Simulation summary

LaVO4 in P4/nbm, electrons / HSE06+SOC / thermoelectric power (TEP) at room temperature with doping of 1e+18 per cubic centimetre: -508 uV/K / thermoelectric power (TEP) at room temperature with doping of 1e+19 per cubic centimetre: -313 uV/K / thermoelectric power (TEP) at room temperature with doping of 1e+20 per cubic centimetre: -145 uV/K / thermoelectric power (TEP) at room temperature with doping of 1e+21 per cubic centimetre: -57 uV/K